monoclinic intermetallic La3NiPd (C2/m, no. 12) was studied in r2SCAN, where its calculated band gap E_g equals 0.00 eV. Within HSE06, monoclinic potassium praseodymium thulium telluride K3PrTm2Te6 (C2/m, no. 12) (remark: 4f levels left out) is found to have a calculated band gap E_g of 1.92 eV. rhombohedral HfSbN (R-3m, no. 166) was studied in r2SCAN, where its calculated band gap E_g equals 0.00 eV. trigonal In8SeS5Cl6 (P31m, no. 157) was studied in an optimally tuned hybrid with spin-orbit coupling, where its calculated band gap E_g equals 3.06 eV. monoclinic zirconium tantalum tin sulfide ZrTaSn2S8 (P2/m, no. 10) (fixed ZrTaSn2Se8 cell) was studied in LDA, where its calculated band gap E_g equals 0.00 eV. Within HSE06, trigonal GaB2P3 (P3m1, no. 156) is found to have a calculated band gap E_g of 0.77 eV. Within LDA, Ga2TaSbO8 (Cmmm) (at 6 GPa) is found to have a calculated band gap E_g of 1.64 eV. Within PBEsol, orthorhombic ordered Cd0.6Hg0.4Se (Imm2, no. 44) is found to have a calculated band gap E_g of 0.00 eV. monoclinic manganese molybdenum oxide Mn2MoO6 (P2/c, no. 13) was studied in r²SCAN+U, where its calculated band gap E_g equals 1.68 eV. Within HSE06, tetragonal intermetallic TiNiPt5 (P4/mmm, no. 123) is found to have a calculated band gap E_g of 0.00 eV. monoclinic FeSiP6 (C2/m, no. 12) was studied in HSE06, where its calculated band gap E_g equals 0.20 eV. Within HSE06, monoclinic (NH4)2PO3F·H2O (P21/c, no. 14) is found to have a calculated band gap E_g of 6.83 eV.